{"formula": "La2Pt4In3", "sg": "Cmce", "xc": "r2SCAN meta-GGA", "energy above hull [meV/atom]": 31, "cohesive energy [eV/atom]": 5.14, "states at Fermi level [per eV per atom]": 0.50, "unenhanced Sommerfeld coefficient [mJ/(mol K²)]": 10.71, "density [g/cm³]": 12.01, "formation energy with spin-orbit coupling [eV/atom]": -0.919}
{"formula": "MnPSe4", "sg": "#12", "xc": "r2SCAN+rVV10", "energy above hull [meV/atom]": 74, "cohesive energy [eV/atom]": 3.32, "states at Fermi level [per eV per atom]": 0.24, "unenhanced Sommerfeld coefficient [mJ/(mol K²)]": 3.42, "density [g/cm³]": 5.23}
{"formula": "V3CsBr12", "sg": "#161", "xc": "r2SCAN+U+rVV10", "energy above hull [meV/atom]": 136, "states at Fermi level [per eV per atom]": 0.69, "unenhanced Sommerfeld coefficient [mJ/(mol K²)]": 26.1, "density [g/cm³]": 2.92}
{"formula": "CuSn", "xc": "r2SCAN meta-GGA", "volume change on forming from the elements [%]": -4.72, "heat of formation [kJ/mol]": -10.00, "energy above competing phases [kJ/mol]": -3.2, "Young's modulus [GPa]": 108, "bulk modulus [GPa]": 89, "shear modulus [GPa]": 42}